Compound	Symmetry	Case	Functional	Remark	Result
Br6LiRuTl	P312, no. 149	Mössbauer signal from 99Ru nuclei	r²SCAN+rVV10	-	isomer shift against Ru metal (Ru) -0.52 mm/s; quadrupole coupling (Ru) -1.44 mm/s; field gradient Vzz (Ru) -18.7 ×10²¹ V/m²; field gradient's asymmetry (Ru) 0.00
BaIn2As2	P2/m	holes	HSE06+SOC	-	highest power factor over relaxation time (300 K) 4.0 ×10¹⁰ W/(m K² s); highest power factor over relaxation time (600 K) 9.1 ×10¹⁰ W/(m K² s); highest power factor over relaxation time (900 K) 15 ×10¹⁰ W/(m K² s)
ordered Ga0.125Al0.875N	Fmm2, no. 42	neutral vacancy on the N sublattice (VN) (site 2 of 5), 64 atoms per supercell, pure elements as reference	PBEsol+D3(BJ)	doubtful: it includes the strain energy of another functional's geometry	formation energy 4.86 eV
SrSc2O4 (strontium scandate)	Fd-3m, no. 227	-	DFT (r2SCAN)	-	field gradient Vzz (Sr) 0.00 ×10²¹ V/m²; field gradient Vzz (Sc) -4.47 ×10²¹ V/m²; field gradient's asymmetry (Sc) 0.00; quadrupole coupling size (Sc) 23.8 MHz; highest NQR line (Sc) 5.10 MHz; field gradient Vzz (O) -3.10 ×10²¹ V/m²
N3Sc2Y	Immm, no. 71	calculated at 300 K	DFT (r2SCAN)	-	frequency below which heat is carried (50%) 110 cm-1; frequency below which heat is carried (90%) 315 cm-1
AlCu7	Fm-3m, no. 225	-	DFT (r2SCAN)	-	reflectance (450 nm) 54 %; reflectance (550 nm) 65 %; reflectance (633 nm) 77 %; reflectance (650 nm) 80 %
In5Mg4Sn	P4/mmm, no. 123	-	DFT (r2SCAN)	-	volume 23.6 Å³ per atom
Ca3CrN3	Cmcm, no. 63	-	DFT (r2SCAN)	-	rms displacement along one axis at 0 K (Ca) 0.047 Å; rms displacement along one axis at 0 K (Cr) 0.038 Å; rms displacement along one axis at 0 K (N) 0.059 Å